{"formula": "NaRaY(BO₃)₂", "sg": "R3̄, no. 148", "xc": "DFT (r2SCAN)", "me* (DOS) [m₀]": 0.48, "effective density of states in the conduction band at 300 K [per cm³]": 8.2e+18, "splitting between the lowest and second-lowest conduction bands [eV]": 1.07, "hole effective mass mp* [m₀]": 2.0, "density-of-states mass md* for holes [m₀]": 2.7, "effective density of states for holes at T = 300 K [per cm³]": 1.1e+20}
{"formula": "C₁₆H₂₄MgN₂O₈", "sg": "P1̄, no. 2", "xc": "r2SCAN+rVV10", "me* (DOS) [m₀]": 12, "effective density of states in the conduction band at 300 K [per cm³]": 1.1e+21, "splitting between the lowest and second-lowest conduction bands [eV]": 0.01, "hole effective mass mp* [m₀]": 35, "density-of-states mass md* for holes [m₀]": 19, "effective density of states for holes at T = 300 K [per cm³]": 2.1e+21}
{"formula": "Li₂SO₄·H₂O", "sg": "P2₁, no. 4", "xc": "DFT (r2SCAN)", "me* (DOS) [m₀]": 0.62, "effective density of states in the conduction band at 300 K [per cm³]": 1.2e+19, "splitting between the lowest and second-lowest conduction bands [eV]": 1.96, "hole effective mass mp* [m₀]": 29, "density-of-states mass md* for holes [m₀]": 23, "effective density of states for holes at T = 300 K [per cm³]": 2.9e+21}
{"formula": "Li₃NbS₄", "sg": "I4̄3m, no. 217", "xc": "DFT (r2SCAN)", "me* (DOS) [m₀]": 2.6, "effective density of states in the conduction band at 300 K [per cm³]": 1.1e+20, "splitting between the lowest and second-lowest conduction bands [eV]": 0.00, "hole effective mass mp* [m₀]": 2.3, "density-of-states mass md* for holes [m₀]": 6.8, "effective density of states for holes at T = 300 K [per cm³]": 4.4e+20}
{"formula": "Sr₃Y₂PuN₆", "sg": "C2/m, no. 12", "xc": "DFT (r2SCAN)", "me* (DOS) [m₀]": 5.4, "effective density of states in the conduction band at 300 K [per cm³]": 3.1e+20, "energy separation to the next conduction band of the same spin [eV]": 0.04, "separation between Ec↑ and Ec↓ [eV]": 0.46, "hole effective mass mp* [m₀]": 1.1, "density-of-states mass md* for holes [m₀]": 1.1}
{"formula": "54R-ZnS", "sg": "R3m, no. 160", "expt.": "ZnS (phase not stated): hole mass 0.57 m_e (average weighted mass)", "xc": "DFT (r2SCAN)", "me* (DOS) [m₀]": 0.20, "effective density of states in the conduction band at 300 K [per cm³]": 2.2e+18, "splitting between the lowest and second-lowest conduction bands [eV]": 0.01, "hole effective mass mp* [m₀]": 1.4, "density-of-states mass md* for holes [m₀]": 1.9, "effective density of states for holes at T = 300 K [per cm³]": 6.6e+19}
{"formula": "KNa2TlI4", "sg": "P2/m", "xc": "r2SCAN+rVV10", "me* (DOS) [m₀]": 0.73, "effective density of states in the conduction band at 300 K [per cm³]": 1.6e+19, "splitting between the lowest and second-lowest conduction bands [eV]": 0.47, "hole effective mass mp* [m₀]": 1.3, "density-of-states mass md* for holes [m₀]": 3.1, "effective density of states for holes at T = 300 K [per cm³]": 1.4e+20}
{"formula": "Cs₂LiVS₄", "sg": "Fddd, no. 70", "xc": "r2SCAN+rVV10", "me* (DOS) [m₀]": 2.2, "effective density of states in the conduction band at 300 K [per cm³]": 8.3e+19, "splitting between the lowest and second-lowest conduction bands [eV]": 0.00, "hole effective mass mp* [m₀]": 2.5, "density-of-states mass md* for holes [m₀]": 4.8, "effective density of states for holes at T = 300 K [per cm³]": 2.7e+20}
{"formula": "C₆H₁₀INO₂", "sg": "P1̄, no. 2", "xc": "r2SCAN+rVV10", "me* (DOS) [m₀]": 5.2, "effective density of states in the conduction band at 300 K [per cm³]": 3e+20, "splitting between the lowest and second-lowest conduction bands [eV]": 0.58, "hole effective mass mp* [m₀]": 5.1, "density-of-states mass md* for holes [m₀]": 6.0, "effective density of states for holes at T = 300 K [per cm³]": 3.7e+20}
{"formula": "CaHgF₆", "sg": "R3̄, no. 148", "xc": "DFT (r2SCAN)", "me* (DOS) [m₀]": 6.6, "effective density of states in the conduction band at 300 K [per cm³]": 4.2e+20, "energy separation to the next conduction band of the same spin [eV]": 0.00, "separation between Ec↑ and Ec↓ [eV]": 4.58, "hole effective mass mp* [m₀]": 10, "density-of-states mass md* for holes [m₀]": 13}
{"formula": "Rb₂MgAt₄", "sg": "I4/mmm, no. 139", "xc": "r2SCAN+rVV10", "me* (DOS) [m₀]": 0.30, "effective density of states in the conduction band at 300 K [per cm³]": 4.2e+18, "splitting between the lowest and second-lowest conduction bands [eV]": 1.18, "hole effective mass mp* [m₀]": 1.4, "density-of-states mass md* for holes [m₀]": 2.9, "effective density of states for holes at T = 300 K [per cm³]": 1.2e+20}
{"formula": "SrPdO₃", "sg": "Cmcm, no. 63", "xc": "DFT (r2SCAN)", "me* (DOS) [m₀]": 6.0, "effective density of states in the conduction band at 300 K [per cm³]": 3.7e+20, "splitting between the lowest and second-lowest conduction bands [eV]": 0.00, "hole effective mass mp* [m₀]": 2.5, "density-of-states mass md* for holes [m₀]": 5.2, "effective density of states for holes at T = 300 K [per cm³]": 3e+20}
{"formula": "C10H12AgN3O6", "sg": "P-1", "xc": "r2SCAN+rVV10", "me* (DOS) [m₀]": 5.4, "effective density of states in the conduction band at 300 K [per cm³]": 3.1e+20, "splitting between the lowest and second-lowest conduction bands [eV]": 0.12, "hole effective mass mp* [m₀]": 29, "density-of-states mass md* for holes [m₀]": 12, "effective density of states for holes at T = 300 K [per cm³]": 1e+21}
{"formula": "Y₂MnS₄", "sg": "Cmc2₁, no. 36", "xc": "DFT (r2SCAN)", "me* (DOS) [m₀]": 0.63, "effective density of states in the conduction band at 300 K [per cm³]": 1.2e+19, "energy separation to the next conduction band of the same spin [eV]": 0.28, "hole effective mass mp* [m₀]": 3.9, "density-of-states mass md* for holes [m₀]": 5.0, "effective density of states for holes at T = 300 K [per cm³]": 2.8e+20}
{"formula": "hilgardite-type Ba₂B₅O₉Cl", "xc": "DFT (r2SCAN)", "me* (DOS) [m₀]": 0.75, "effective density of states in the conduction band at 300 K [per cm³]": 1.6e+19, "splitting between the lowest and second-lowest conduction bands [eV]": 0.26, "hole effective mass mp* [m₀]": 20, "density-of-states mass md* for holes [m₀]": 17, "effective density of states for holes at T = 300 K [per cm³]": 1.8e+21}
{"formula": "K₃VF₆", "sg": "C2/m, no. 12", "xc": "r2SCAN+U", "me* (DOS) [m₀]": 22, "effective density of states in the conduction band at 300 K [per cm³]": 2.6e+21, "energy separation to the next conduction band of the same spin [eV]": 2.11, "separation between Ec↑ and Ec↓ [eV]": 1.25, "density-of-states mass md* for holes [m₀]": 17, "effective density of states for holes at T = 300 K [per cm³]": 1.8e+21}